{"formula": "AlTiRu2", "sg": "P4/mmm, tetragonal", "xc": "r²SCAN", "spectral reflectance R(λ) at 450 nm [%]": 54, "spectral reflectance R(λ) at 550 nm [%]": 51, "spectral reflectance R(λ) at 633 nm [%]": 47, "spectral reflectance R(λ) at 650 nm [%]": 47}
{"formula": "Sc2NiPtC", "sg": "P4/mmm", "xc": "r²SCAN", "spectral reflectance R(λ) at 450 nm [%]": 42, "spectral reflectance R(λ) at 550 nm [%]": 53, "spectral reflectance R(λ) at 633 nm [%]": 49, "spectral reflectance R(λ) at 650 nm [%]": 49}
{"formula": "AlTi4GeC2", "sg": "P-6m2, hexagonal", "xc": "r²SCAN", "spectral reflectance R(λ) at 450 nm [%]": 45, "spectral reflectance R(λ) at 550 nm [%]": 46, "spectral reflectance R(λ) at 633 nm [%]": 49, "spectral reflectance R(λ) at 650 nm [%]": 50}
{"formula": "TiZrSbAs", "sg": "P63mc, hexagonal", "xc": "r²SCAN", "spectral reflectance R(λ) at 450 nm [%]": 47, "spectral reflectance R(λ) at 550 nm [%]": 48, "spectral reflectance R(λ) at 633 nm [%]": 48, "spectral reflectance R(λ) at 650 nm [%]": 48}
{"formula": "LaNiGaN", "sg": "P4/nmm", "xc": "r²SCAN", "spectral reflectance R(λ) at 450 nm [%]": 35, "spectral reflectance R(λ) at 550 nm [%]": 33, "spectral reflectance R(λ) at 633 nm [%]": 32, "spectral reflectance R(λ) at 650 nm [%]": 32}
{"formula": "RuZrSc", "sg": "Ima2, orthorhombic", "xc": "r²SCAN", "spectral reflectance R(λ) at 450 nm [%]": 55, "spectral reflectance R(λ) at 550 nm [%]": 53, "spectral reflectance R(λ) at 633 nm [%]": 55, "spectral reflectance R(λ) at 650 nm [%]": 57}
{"formula": "V2TiC3", "sg": "C2/m, monoclinic", "xc": "r²SCAN", "spectral reflectance R(λ) at 450 nm [%]": 53, "spectral reflectance R(λ) at 550 nm [%]": 49, "spectral reflectance R(λ) at 633 nm [%]": 46, "spectral reflectance R(λ) at 650 nm [%]": 45}
{"formula": "Pd4Ba3Ge2", "sg": "C2/m, monoclinic", "xc": "r²SCAN", "spectral reflectance R(λ) at 450 nm [%]": 39, "spectral reflectance R(λ) at 550 nm [%]": 48, "spectral reflectance R(λ) at 633 nm [%]": 48, "spectral reflectance R(λ) at 650 nm [%]": 49}
{"formula": "Ag4CaGe2", "sg": "Cmmm, orthorhombic", "xc": "r²SCAN", "spectral reflectance R(λ) at 450 nm [%]": 53, "spectral reflectance R(λ) at 550 nm [%]": 56, "spectral reflectance R(λ) at 633 nm [%]": 56, "spectral reflectance R(λ) at 650 nm [%]": 56}
{"formula": "RuHfSc", "sg": "Amm2, orthorhombic", "xc": "r²SCAN", "spectral reflectance R(λ) at 450 nm [%]": 48, "spectral reflectance R(λ) at 550 nm [%]": 50, "spectral reflectance R(λ) at 633 nm [%]": 55, "spectral reflectance R(λ) at 650 nm [%]": 55}
{"formula": "LaAg2Bi2", "sg": "Cmcm", "xc": "r²SCAN+rVV10", "spectral reflectance R(λ) at 450 nm [%]": 53, "spectral reflectance R(λ) at 550 nm [%]": 50, "spectral reflectance R(λ) at 633 nm [%]": 49, "spectral reflectance R(λ) at 650 nm [%]": 50}
{"formula": "Ca3IrZn3", "sg": "C2/m", "xc": "r²SCAN", "spectral reflectance R(λ) at 450 nm [%]": 54, "spectral reflectance R(λ) at 550 nm [%]": 54, "spectral reflectance R(λ) at 633 nm [%]": 58, "spectral reflectance R(λ) at 650 nm [%]": 59}
{"formula": "Au3NiMg4", "sg": "P4/mmm, tetragonal", "xc": "r²SCAN", "spectral reflectance R(λ) at 450 nm [%]": 79, "spectral reflectance R(λ) at 550 nm [%]": 79, "spectral reflectance R(λ) at 633 nm [%]": 78, "spectral reflectance R(λ) at 650 nm [%]": 78}
{"formula": "GaZn7Ba2", "sg": "P-4m2, tetragonal", "xc": "r²SCAN", "spectral reflectance R(λ) at 450 nm [%]": 55, "spectral reflectance R(λ) at 550 nm [%]": 67, "spectral reflectance R(λ) at 633 nm [%]": 67, "spectral reflectance R(λ) at 650 nm [%]": 67}
{"formula": "Sc2ZrZn5", "sg": "Amm2", "xc": "r²SCAN", "spectral reflectance R(λ) at 450 nm [%]": 47, "spectral reflectance R(λ) at 550 nm [%]": 50, "spectral reflectance R(λ) at 633 nm [%]": 55, "spectral reflectance R(λ) at 650 nm [%]": 56}
{"formula": "HgBaK2As2", "sg": "Pmc21, orthorhombic", "xc": "r²SCAN+rVV10", "spectral reflectance R(λ) at 450 nm [%]": 33, "spectral reflectance R(λ) at 550 nm [%]": 35, "spectral reflectance R(λ) at 633 nm [%]": 38, "spectral reflectance R(λ) at 650 nm [%]": 38}
{"formula": "InAu2Ba2", "sg": "C2/c, monoclinic", "xc": "r²SCAN", "spectral reflectance R(λ) at 450 nm [%]": 49, "spectral reflectance R(λ) at 550 nm [%]": 62, "spectral reflectance R(λ) at 633 nm [%]": 64, "spectral reflectance R(λ) at 650 nm [%]": 64}
{"formula": "SnRh5La2B2", "sg": "P4/mbm, tetragonal", "xc": "r²SCAN", "spectral reflectance R(λ) at 450 nm [%]": 44, "spectral reflectance R(λ) at 550 nm [%]": 45, "spectral reflectance R(λ) at 633 nm [%]": 42, "spectral reflectance R(λ) at 650 nm [%]": 42}
{"formula": "Mg23La6Se", "sg": "Fm-3m, cubic", "xc": "r²SCAN", "spectral reflectance R(λ) at 450 nm [%]": 61, "spectral reflectance R(λ) at 550 nm [%]": 69, "spectral reflectance R(λ) at 633 nm [%]": 70, "spectral reflectance R(λ) at 650 nm [%]": 70}
{"formula": "cubic perovskite YbRbF3", "xc": "r²SCAN", "spectral reflectance R(λ) at 450 nm [%]": 8, "spectral reflectance R(λ) at 550 nm [%]": 4, "spectral reflectance R(λ) at 633 nm [%]": 3, "spectral reflectance R(λ) at 650 nm [%]": 3}
{"formula": "AgPt2Ni", "sg": "R-3m, rhombohedral", "xc": "r²SCAN", "spectral reflectance R(λ) at 450 nm [%]": 57, "spectral reflectance R(λ) at 550 nm [%]": 62, "spectral reflectance R(λ) at 633 nm [%]": 66, "spectral reflectance R(λ) at 650 nm [%]": 67}
{"formula": "Zn11InGa", "sg": "C2/m", "xc": "r²SCAN", "spectral reflectance R(λ) at 450 nm [%]": 86, "spectral reflectance R(λ) at 550 nm [%]": 85, "spectral reflectance R(λ) at 633 nm [%]": 85, "spectral reflectance R(λ) at 650 nm [%]": 84}
{"formula": "Sn4Ag3RhSr2", "sg": "P-4m2, tetragonal", "xc": "r²SCAN", "spectral reflectance R(λ) at 450 nm [%]": 41, "spectral reflectance R(λ) at 550 nm [%]": 54, "spectral reflectance R(λ) at 633 nm [%]": 65, "spectral reflectance R(λ) at 650 nm [%]": 67}
{"formula": "MnHfGe", "sg": "I4/mmm, tetragonal", "xc": "r²SCAN", "spectral reflectance R(λ) at 450 nm [%]": 43, "spectral reflectance R(λ) at 550 nm [%]": 43, "spectral reflectance R(λ) at 633 nm [%]": 45, "spectral reflectance R(λ) at 650 nm [%]": 46}